Calculated properties

Task: estimate the DFT (r2SCAN) result for Ba2 C6 Mg1 N6 O6 [No. 148].
Answer: V_zz(Ba) 11.2 ×10²¹ V/m², EFG asymmetry parameter η at the Ba site 0.00, size of the Ba NMR quadrupolar coupling C_Q 64.0 MHz, highest pure quadrupole resonance frequency of barium 32.0 MHz, V_zz(Mg) -0.49 ×10²¹ V/m² and EFG asymmetry parameter η at the Mg site 0.00

Q: What does r2SCAN+U give for Cr1 In2 O6 V1 [No. 146]?
A: The V_zz(Cr) is 0.21 ×10²¹ V/m², the EFG asymmetry parameter η at the Cr site is 0.00, the size of the Cr NMR quadrupolar coupling C_Q is 0.749 MHz, the highest pure quadrupole resonance frequency of chromium is 0.375 MHz, the V_zz(V) is 8.32 ×10²¹ V/m² and the EFG asymmetry parameter η at the V site is 0.00.

Task: estimate the DFT (r2SCAN) result for Pd3Ag2As2 [C2/m].
Answer: V_zz(Ag) 2.61 ×10²¹ V/m², EFG asymmetry parameter η at the Ag site 0.59, V_zz(As) 6.35 ×10²¹ V/m², EFG asymmetry parameter η at the As site 0.56, size of the As NMR quadrupolar coupling C_Q 47.8 MHz and highest pure quadrupole resonance frequency of arsenic 25.1 MHz

Task: estimate the r2SCAN+rVV10 result for Br8 Ga2 Rb1 Tl1 [No. 148].
Answer: V_zz(Rb) -2.14 ×10²¹ V/m², EFG asymmetry parameter η at the Rb site 0.00, size of the Rb NMR quadrupolar coupling C_Q 6.90 MHz, highest pure quadrupole resonance frequency of rubidium 3.45 MHz, V_zz(Tl) 0.37 ×10²¹ V/m² and EFG asymmetry parameter η at the Tl site 0.00

Task: estimate the r2SCAN+rVV10 result for Mg3BiSb [P3m1].
Answer: V_zz(Bi) 13.9 ×10²¹ V/m², EFG asymmetry parameter η at the Bi site 0.00, size of the Bi NMR quadrupolar coupling C_Q 142 MHz, highest pure quadrupole resonance frequency of bismuth 23.7 MHz, V_zz(Sb) 2.11 ×10²¹ V/m² and EFG asymmetry parameter η at the Sb site 0.00

Task: estimate the DFT (r2SCAN) result for F1 O2 Sb1 [No. 9].
Answer: V_zz(Sb) -15.1 ×10²¹ V/m², EFG asymmetry parameter η at the Sb site 0.94, size of the Sb NMR quadrupolar coupling C_Q 198 MHz, highest pure quadrupole resonance frequency of antimony 53.0 MHz, V_zz(F) 17.2 ×10²¹ V/m² and EFG asymmetry parameter η at the F site 0.22

Q: What does r2SCAN+rVV10 give for CaAgSnTe3 [P21/m]?
A: The V_zz(Sn) is -6.23 ×10²¹ V/m² and the EFG asymmetry parameter η at the Sn site is 0.24.

Q: What does r2SCAN+rVV10 give for Gd1 I2 La1 O2 [No. 99]?
A: The V_zz(La) is 8.10 ×10²¹ V/m², the EFG asymmetry parameter η at the La site is 0.00, the size of the La NMR quadrupolar coupling C_Q is 40.3 MHz, the highest pure quadrupole resonance frequency of lanthanum is 8.64 MHz, the V_zz(Gd) is 18.4 ×10²¹ V/m² and the EFG asymmetry parameter η at the Gd site is 0.00.

Task: estimate the DFT (r2SCAN) result for Al1 B8 Nb2 Ti1 [No. 191].
Answer: V_zz(Ti) 2.41 ×10²¹ V/m², EFG asymmetry parameter η at the Ti site 0.00, size of the Ti NMR quadrupolar coupling C_Q 14.4 MHz, highest pure quadrupole resonance frequency of titanium 3.08 MHz, V_zz(Nb) 3.65 ×10²¹ V/m² and EFG asymmetry parameter η at the Nb site 0.00

Q: What does DFT (r2SCAN) give for Pt1 Sc6 Sn2 [No. 189]?
A: The V_zz(Sn) is 13.0 ×10²¹ V/m² and the EFG asymmetry parameter η at the Sn site is 0.00.

Task: estimate the DFT (r2SCAN) result for Cu2 V3 [No. 139].
Answer: V_zz(Cu) 0.34 ×10²¹ V/m², EFG asymmetry parameter η at the Cu site 0.36, size of the Cu NMR quadrupolar coupling C_Q 1.79 MHz and highest pure quadrupole resonance frequency of copper 0.915 MHz

Task: estimate the DFT (r2SCAN) result for Hf2Fe5SiB2 [P4/mbm].
Answer: V_zz(Hf) -13.7 ×10²¹ V/m², EFG asymmetry parameter η at the Hf site 0.86, size of the Hf NMR quadrupolar coupling C_Q 1118 MHz, highest pure quadrupole resonance frequency of hafnium 221 MHz, V_zz(Si) 1.71 ×10²¹ V/m² and EFG asymmetry parameter η at the Si site 0.43

Q: What does DFT (r2SCAN) give for Ba3 Ga4 Pd4 [No. 217]?
A: The V_zz(Ba) is -22.5 ×10²¹ V/m², the EFG asymmetry parameter η at the Ba site is 0.00, the size of the Ba NMR quadrupolar coupling C_Q is 128 MHz, the highest pure quadrupole resonance frequency of barium is 64.1 MHz, the V_zz(Pd) is -2.65 ×10²¹ V/m² and the EFG asymmetry parameter η at the Pd site is 0.00.

Q: What does DFT (r2SCAN) give for Ca2 Ge1 Pt2 [No. 15]?
A: The V_zz(Ca) is 3.35 ×10²¹ V/m², the EFG asymmetry parameter η at the Ca site is 0.84, the size of the Ca NMR quadrupolar coupling C_Q is 3.31 MHz, the highest pure quadrupole resonance frequency of calcium is 0.655 MHz, the V_zz(Ge) is -3.39 ×10²¹ V/m² and the EFG asymmetry parameter η at the Ge site is 0.12.

Task: estimate the DFT (r2SCAN) result for F6 Sn1 Yb1 [No. 148].
Answer: V_zz(Sn) -0.21 ×10²¹ V/m², EFG asymmetry parameter η at the Sn site 0.03, V_zz(F) 11.6 ×10²¹ V/m² and EFG asymmetry parameter η at the F site 0.04

Task: estimate the DFT (r2SCAN) result for AgWAsO6 [P-31c].
Answer: V_zz(Ag) -0.44 ×10²¹ V/m², EFG asymmetry parameter η at the Ag site 0.00, V_zz(W) 15.8 ×10²¹ V/m², EFG asymmetry parameter η at the W site 0.00, V_zz(As) -0.69 ×10²¹ V/m² and EFG asymmetry parameter η at the As site 0.00

Q: What does DFT (r2SCAN) give for Ti2NiPdAu2Al2 [P-4m2]?
A: The V_zz(Ti) is -0.41 ×10²¹ V/m², the EFG asymmetry parameter η at the Ti site is 0.79, the size of the Ti NMR quadrupolar coupling C_Q is 2.46 MHz, the highest pure quadrupole resonance frequency of titanium is 0.492 MHz, the V_zz(Ni) is 0.21 ×10²¹ V/m² and the EFG asymmetry parameter η at the Ni site is 0.00.

Task: estimate the DFT (r2SCAN) result for Ce1 Fe1 Ge3 [No. 107].
Answer: V_zz(Fe) -1.62 ×10²¹ V/m² and EFG asymmetry parameter η at the Fe site 0.00

Task: estimate the DFT (r2SCAN) result for Al2 C1 Fe4 [No. 141].
Answer: V_zz(Al) -1.50 ×10²¹ V/m², EFG asymmetry parameter η at the Al site 0.07, size of the Al NMR quadrupolar coupling C_Q 5.32 MHz, highest pure quadrupole resonance frequency of aluminum 1.60 MHz, V_zz(C) -0.17 ×10²¹ V/m² and EFG asymmetry parameter η at the C site 0.73

Q: What does r2SCAN+rVV10 give for Cr2 Se6 Ti1 [No. 12]?
A: The V_zz(Cr) is -1.65 ×10²¹ V/m², the EFG asymmetry parameter η at the Cr site is 0.15, the size of the Cr NMR quadrupolar coupling C_Q is 5.99 MHz, the highest pure quadrupole resonance frequency of chromium is 3.00 MHz, the V_zz(Ti) is -2.71 ×10²¹ V/m² and the EFG asymmetry parameter η at the Ti site is 0.28.

Task: estimate the r2SCAN+rVV10 result for Ca9 N2 Sb3 [No. 164].
Answer: V_zz(N) 0.04 ×10²¹ V/m², EFG asymmetry parameter η at the N site 0.00, size of the N NMR quadrupolar coupling C_Q 0.020 MHz and highest pure quadrupole resonance frequency of nitrogen 0.015 MHz

Q: What does DFT (r2SCAN) give for Ac2 Li1 S6 Ta1 [No. 148]?
A: The V_zz(Li) is 0.00 ×10²¹ V/m², the V_zz(Ac) is 15.3 ×10²¹ V/m², the EFG asymmetry parameter η at the Ac site is 0.00, the V_zz(Ta) is 4.41 ×10²¹ V/m², the EFG asymmetry parameter η at the Ta site is 0.00 and the size of the Ta NMR quadrupolar coupling C_Q is 338 MHz.

Q: What does DFT (r2SCAN) give for Fr3Y(AsO4)2 [P-3m1]?
A: The V_zz(Y) is 4.60 ×10²¹ V/m², the EFG asymmetry parameter η at the Y site is 0.00, the V_zz(As) is -4.75 ×10²¹ V/m², the EFG asymmetry parameter η at the As site is 0.00, the size of the As NMR quadrupolar coupling C_Q is 35.7 MHz and the highest pure quadrupole resonance frequency of arsenic is 17.8 MHz.

Q: What does DFT (r2SCAN) give for O4 Pt1 Sr2 [No. 142]?
A: The V_zz(Sr) is 7.44 ×10²¹ V/m², the EFG asymmetry parameter η at the Sr site is 0.76, the size of the Sr NMR quadrupolar coupling C_Q is 54.8 MHz and the highest pure quadrupole resonance frequency of strontium is 8.69 MHz.